Calculated properties

Crystal, Space group, Case, Method, Remark, Result
xenotime-type holmium orthoarsenate, -, F(O), r2SCAN with HSE06 band edges, -, "ZPL position for hole capture by a center of charge -1 3.45 eV; relaxation energy for hole capture in charge state -1 1.41 eV; ⟨ħω⟩ (h⁺ capture, initial q = -1) 54 meV; Huang–Rhys factor (lower bound) for hole capture in the -1 charge state 25.9; classical hole capture barrier (q = -1) 0.74 eV; PL peak position for radiative hole capture by the -1 charge state 2.04 eV"
orthorhombic inverse perovskite Ca₃SiO, Pnma, O(Si), r2SCAN with HSE06 band edges, further charges may be stable, "ZPL position for hole capture by a center of charge 0 0.39 eV; relaxation energy for hole capture in charge state 0 0.31 eV; ⟨ħω⟩ (h⁺ capture, initial q = 0) 37 meV; Huang–Rhys factor (lower bound) for hole capture in the 0 charge state 8.3; classical hole capture barrier (q = 0) 0.01 eV"
4H-carborundum, -, "vanadium on the C site, crystallographic site 2a located at 0, 0, 0.19", DD-RSH-CAM, -, "E_ZPL (electron capture, initial charge +2) 2.00 eV; relaxation energy for electron capture in charge state +2 0.37 eV; avg. phonon energy (e⁻ capture at q = +2) 68 meV; S (Huang–Rhys, lower bound) for e⁻ capture at q = +2 5.4; classical nonradiative multiphonon (NMP) barrier for electron capture in charge state +2 1.80 eV; free-to-bound emission peak (radiative electron capture, initial q = +2) 1.63 eV"
Be1 Ge1 N2, Pna2₁, Sb(Ge), r2SCAN with HSE06 band edges, further charges may be stable, "ZPL position for hole capture by a center of charge -1 3.70 eV; relaxation energy for hole capture in charge state -1 1.28 eV; ⟨ħω⟩ (h⁺ capture, initial q = -1) 60 meV; Huang–Rhys factor (lower bound) for hole capture in the -1 charge state 21.5; classical hole capture barrier (q = -1) 1.14 eV; PL peak position for radiative hole capture by the -1 charge state 2.42 eV"
Ge1 S1 Se1, P2₁/c, Sb(Ge), r2SCAN+rVV10 with HSE06 band edges, -, "ZPL position for hole capture by a center of charge -1 1.46 eV; relaxation energy for hole capture in charge state -1 0.35 eV; ⟨ħω⟩ (h⁺ capture, initial q = -1) 23 meV; Huang–Rhys factor (lower bound) for hole capture in the -1 charge state 15.3; classical hole capture barrier (q = -1) 0.88 eV; PL peak position for radiative hole capture by the -1 charge state 1.11 eV"
Cl3 Nb1 Se1, P2/c, "S(Cl), 4g (0.25, 0.05, 0.8)", r2SCAN+rVV10 with HSE06 band edges, -, ZPL position for hole capture by a center of charge -1 0.96 eV; relaxation energy for hole capture in charge state -1 0.33 eV; PL peak position for radiative hole capture by the -1 charge state 0.63 eV
Mg1 O3 Zn2, Imm2, Li(Zn), r2SCAN with HSE06 band edges, further charges may be stable, "E_ZPL (electron capture, initial charge 0) 2.27 eV; relaxation energy for electron capture in charge state 0 0.81 eV; avg. phonon energy (e⁻ capture at q = 0) 52 meV; S (Huang–Rhys, lower bound) for e⁻ capture at q = 0 15.6; classical nonradiative multiphonon (NMP) barrier for electron capture in charge state 0 0.67 eV; free-to-bound emission peak (radiative electron capture, initial q = 0) 1.47 eV"
Nb2 O13 Se4, Pc, "F(O), crystallographic site 2a located at 0.59, 0.1, 0.33", r2SCAN with HSE06 band edges, -, "ZPL position for hole capture by a center of charge -1 2.42 eV; relaxation energy for hole capture in charge state -1 1.06 eV; ⟨ħω⟩ (h⁺ capture, initial q = -1) 62 meV; classical hole capture barrier (q = -1) 0.43 eV; PL peak position for radiative hole capture by the -1 charge state 1.36 eV; photoluminescence linewidth at room temperature for recombination of a valence-band hole with the defect in charge state -1 0.66 eV"
SiO₂ (silicon dioxide), Cc, "Al(Si), crystallographic site 4a located at 0, 0.13, 0", r2SCAN with HSE06 band edges, further charges may be stable, "E_ZPL (electron capture, initial charge 0) 4.72 eV; relaxation energy for electron capture in charge state 0 1.45 eV; avg. phonon energy (e⁻ capture at q = 0) 89 meV; S (Huang–Rhys, lower bound) for e⁻ capture at q = 0 16.4; classical nonradiative multiphonon (NMP) barrier for electron capture in charge state 0 1.83 eV; free-to-bound emission peak (radiative electron capture, initial q = 0) 3.27 eV"
ZnO (zinc(II) oxide), -, Cuᵢ, r2SCAN with HSE06 band edges, -, "E_ZPL (electron capture, initial charge +2) 1.94 eV; avg. phonon energy (e⁻ capture at q = +2) 51 meV"
ilmenite-type LN, R-3, Oᵢ, r2SCAN with HSE06 band edges, -, "ZPL position for hole capture by a center of charge -2 3.34 eV; relaxation energy for hole capture in charge state -2 1.41 eV; ⟨ħω⟩ (h⁺ capture, initial q = -2) 54 meV; Huang–Rhys factor (lower bound) for hole capture in the -2 charge state 26.3; classical hole capture barrier (q = -2) 0.66 eV; PL peak position for radiative hole capture by the -2 charge state 1.93 eV"
Sr(NO₃)₂ (strontium dinitrate), Pa-3, Hᵢ, r2SCAN with HSE06 band edges, further charges may be stable, "ZPL position for hole capture by a center of charge -1 3.23 eV; relaxation energy for hole capture in charge state -1 1.45 eV; ⟨ħω⟩ (h⁺ capture, initial q = -1) 51 meV; classical hole capture barrier (q = -1) 0.55 eV; PL peak position for radiative hole capture by the -1 charge state 1.78 eV; photoluminescence linewidth at room temperature for recombination of a valence-band hole with the defect in charge state -1 0.74 eV"
In2 O9 Sc4, P-3c1, "N(O), crystallographic site 6f, (x, y, z) = (0.31, 0, 0.25)", r2SCAN with HSE06 band edges, further charges may be stable, "E_ZPL (electron capture, initial charge 0) 3.23 eV; relaxation energy for electron capture in charge state 0 0.95 eV; avg. phonon energy (e⁻ capture at q = 0) 59 meV; S (Huang–Rhys, lower bound) for e⁻ capture at q = 0 16.1; classical nonradiative multiphonon (NMP) barrier for electron capture in charge state 0 1.36 eV; free-to-bound emission peak (radiative electron capture, initial q = 0) 2.28 eV"
B20 RuGe, -, V(Ge), r2SCAN with HSE06 band edges, -, "E_ZPL (electron capture, initial charge 0) 0.36 eV; relaxation energy for electron capture in charge state 0 0.03 eV; free-to-bound emission peak (radiative electron capture, initial q = 0) 0.34 eV; 300 K emission peak width (FWHM) for capture of a CBM electron by the 0 charge state 0.09 eV"
GeS (germanium(II) sulfide), P2₁/m, Ge(S), r2SCAN+rVV10 with HSE06 band edges, "further charges may be stable; The perfect crystal gains by a distortion that a defect or a carrier set off in another calculation, so it is probably unstable at 0 K, and these numbers are for the undistorted form", "ZPL position for hole capture by a center of charge -2 0.25 eV; relaxation energy for hole capture in charge state -2 0.20 eV; ⟨ħω⟩ (h⁺ capture, initial q = -2) 20 meV; Huang–Rhys factor (lower bound) for hole capture in the -2 charge state 9.9; classical hole capture barrier (q = -2) 0.00 eV"
ordered Mg₀.₅Zn₀.₅Se, Cm, "Li(Zn), crystallographic site 2a located at 0.75, 0, 0.25", r2SCAN+rVV10 with HSE06 band edges, further charges may be stable, "E_ZPL (electron capture, initial charge 0) 2.33 eV; relaxation energy for electron capture in charge state 0 0.47 eV; avg. phonon energy (e⁻ capture at q = 0) 28 meV; S (Huang–Rhys, lower bound) for e⁻ capture at q = 0 16.9; classical nonradiative multiphonon (NMP) barrier for electron capture in charge state 0 1.84 eV; free-to-bound emission peak (radiative electron capture, initial q = 0) 1.86 eV"
SrHfO3, Pnma, "O vacancy, site 4c at 0.48 0.25 0.57", r2SCAN with HSE06 band edges, further charges may be stable, "ZPL position for hole capture by a center of charge +1 3.55 eV; relaxation energy for hole capture in charge state +1 0.97 eV; ⟨ħω⟩ (h⁺ capture, initial q = +1) 52 meV; Huang–Rhys factor (lower bound) for hole capture in the +1 charge state 18.6; classical hole capture barrier (q = +1) 1.72 eV; PL peak position for radiative hole capture by the +1 charge state 2.58 eV"
Ag2 Ba1 O2, I4₁/amd, Oᵢ, r2SCAN with HSE06 band edges, further charges may be stable, ZPL position for hole capture by a center of charge -1 1.67 eV; relaxation energy for hole capture in charge state -1 0.77 eV; PL peak position for radiative hole capture by the -1 charge state 0.90 eV; photoluminescence linewidth at room temperature for recombination of a valence-band hole with the defect in charge state -1 0.48 eV
Hg1 In4 P4 S1, R3m, V(S), r2SCAN+rVV10 with HSE06 band edges, -, "ZPL position for hole capture by a center of charge +1 0.75 eV; relaxation energy for hole capture in charge state +1 0.67 eV; ⟨ħω⟩ (h⁺ capture, initial q = +1) 15 meV; Huang–Rhys factor (lower bound) for hole capture in the +1 charge state 46.3; classical hole capture barrier (q = +1) 0.00 eV"
clinoenstatite (magnesium metasilicate), -, "Si(Mg), site multiplicity 4, Wyckoff letter e, coordinates 0.24 0.01 0.46", DFT-HSE06, further charges may be stable, "ZPL position for hole capture by a center of charge +1 4.09 eV; relaxation energy for hole capture in charge state +1 2.23 eV; ⟨ħω⟩ (h⁺ capture, initial q = +1) 68 meV; Huang–Rhys factor (lower bound) for hole capture in the +1 charge state 32.9; classical hole capture barrier (q = +1) 0.38 eV; PL peak position for radiative hole capture by the +1 charge state 1.85 eV"
ordered Mg₀.₂₅Cd₀.₇₅S, P-43m, Li(Cd), r2SCAN+rVV10 with HSE06 band edges, -, "E_ZPL (electron capture, initial charge 0) 2.17 eV; relaxation energy for electron capture in charge state 0 0.75 eV; avg. phonon energy (e⁻ capture at q = 0) 23 meV; S (Huang–Rhys, lower bound) for e⁻ capture at q = 0 31.9; classical nonradiative multiphonon (NMP) barrier for electron capture in charge state 0 0.68 eV; free-to-bound emission peak (radiative electron capture, initial q = 0) 1.42 eV"
SrBe2N2, I4/mcm, Li on Be's site, r2SCAN with HSE06 band edges, further charges may be stable, "E_ZPL (electron capture, initial charge 0) 2.05 eV; relaxation energy for electron capture in charge state 0 0.55 eV; avg. phonon energy (e⁻ capture at q = 0) 80 meV; S (Huang–Rhys, lower bound) for e⁻ capture at q = 0 6.9; classical nonradiative multiphonon (NMP) barrier for electron capture in charge state 0 1.02 eV; free-to-bound emission peak (radiative electron capture, initial q = 0) 1.50 eV"
chalcopyrite AGS, -, Ga(S), DFT-HSE06, further charges may be stable, "ZPL position for hole capture by a center of charge 0 1.33 eV; relaxation energy for hole capture in charge state 0 0.35 eV; ⟨ħω⟩ (h⁺ capture, initial q = 0) 23 meV; Huang–Rhys factor (lower bound) for hole capture in the 0 charge state 15.3; classical hole capture barrier (q = 0) 0.69 eV; PL peak position for radiative hole capture by the 0 charge state 0.98 eV"
Ga3AlO6, P-1, Mg on Al's site, r2SCAN with HSE06 band edges, further charges may be stable, "E_ZPL (electron capture, initial charge 0) 3.35 eV; relaxation energy for electron capture in charge state 0 1.13 eV; avg. phonon energy (e⁻ capture at q = 0) 60 meV; S (Huang–Rhys, lower bound) for e⁻ capture at q = 0 18.9; classical nonradiative multiphonon (NMP) barrier for electron capture in charge state 0 1.08 eV; free-to-bound emission peak (radiative electron capture, initial q = 0) 2.21 eV"
O14 P5 Sb1, Pnma, "S(O), 8d: 0.01, 0.63, 0.16", r2SCAN with HSE06 band edges, further charges may be stable, "E_ZPL (electron capture, initial charge +1) 4.48 eV; relaxation energy for electron capture in charge state +1 1.36 eV; avg. phonon energy (e⁻ capture at q = +1) 82 meV; classical nonradiative multiphonon (NMP) barrier for electron capture in charge state +1 1.78 eV; free-to-bound emission peak (radiative electron capture, initial q = +1) 3.12 eV; 300 K emission peak width (FWHM) for capture of a CBM electron by the +1 charge state 0.82 eV"
Dy1 Na1 Se2, R-3m, V(Se), r2SCAN+rVV10 with HSE06 band edges, further charges may be stable, "ZPL position for hole capture by a center of charge +1 1.47 eV; relaxation energy for hole capture in charge state +1 0.57 eV; ⟨ħω⟩ (h⁺ capture, initial q = +1) 17 meV; Huang–Rhys factor (lower bound) for hole capture in the +1 charge state 33.2; classical hole capture barrier (q = +1) 0.36 eV; PL peak position for radiative hole capture by the +1 charge state 0.90 eV"
Al2 Mg1 N4 Si1, I-42m, Ni(Mg), r2SCAN with HSE06 band edges, -, "E_ZPL (electron capture, initial charge +1) 2.95 eV; relaxation energy for electron capture in charge state +1 0.63 eV; avg. phonon energy (e⁻ capture at q = +1) 77 meV; S (Huang–Rhys, lower bound) for e⁻ capture at q = +1 8.3; classical nonradiative multiphonon (NMP) barrier for electron capture in charge state +1 2.12 eV; free-to-bound emission peak (radiative electron capture, initial q = +1) 2.31 eV"
Ruddlesden–Popper Nd₂Ti₂O₅S₂, -, N(S), r2SCAN with HSE06 band edges, further charges may be stable, "E_ZPL (electron capture, initial charge 0) 1.82 eV; relaxation energy for electron capture in charge state 0 0.83 eV; avg. phonon energy (e⁻ capture at q = 0) 55 meV; S (Huang–Rhys, lower bound) for e⁻ capture at q = 0 15.1; classical nonradiative multiphonon (NMP) barrier for electron capture in charge state 0 0.29 eV; free-to-bound emission peak (radiative electron capture, initial q = 0) 0.98 eV"
Dy(IO₃)₃ (dysprosium(III) iodate), P2₁/c, Oᵢ, r2SCAN with HSE06 band edges, -, "E_ZPL (electron capture, initial charge -1) 2.09 eV; relaxation energy for electron capture in charge state -1 1.10 eV; avg. phonon energy (e⁻ capture at q = -1) 56 meV; classical nonradiative multiphonon (NMP) barrier for electron capture in charge state -1 0.22 eV; free-to-bound emission peak (radiative electron capture, initial q = -1) 0.99 eV; 300 K emission peak width (FWHM) for capture of a CBM electron by the -1 charge state 0.66 eV"
CuAu-type In₀.₅Ga₀.₅As, -, As(In), r2SCAN+rVV10 with HSE06 band edges, further charges may be stable, "E_ZPL (electron capture, initial charge +2) 0.47 eV; relaxation energy for electron capture in charge state +2 0.17 eV; avg. phonon energy (e⁻ capture at q = +2) 21 meV; S (Huang–Rhys, lower bound) for e⁻ capture at q = +2 7.9; classical nonradiative multiphonon (NMP) barrier for electron capture in charge state +2 0.14 eV; free-to-bound emission peak (radiative electron capture, initial q = +2) 0.30 eV"
BaSrTi₂O₆ (BST 50/50), I4mm, "V(O), crystallographic site 4b, atomic coordinates (0, 0.5, 0.01)", DD-RSH-CAM, "further charges may be stable; By its imaginary polar vibration the perfect crystal would distort at 0 K, and these numbers are for the undistorted form", "ZPL position for hole capture by a center of charge +1 3.56 eV; relaxation energy for hole capture in charge state +1 1.03 eV; ⟨ħω⟩ (h⁺ capture, initial q = +1) 95 meV; Huang–Rhys factor (lower bound) for hole capture in the +1 charge state 10.9"
monoclinic aluminium niobate, C2/m, Si(Al), r2SCAN with HSE06 band edges, further charges may be stable, "ZPL position for hole capture by a center of charge 0 4.40 eV; relaxation energy for hole capture in charge state 0 0.85 eV; ⟨ħω⟩ (h⁺ capture, initial q = 0) 90 meV; Huang–Rhys factor (lower bound) for hole capture in the 0 charge state 9.4; classical hole capture barrier (q = 0) 3.69 eV; PL peak position for radiative hole capture by the 0 charge state 3.55 eV"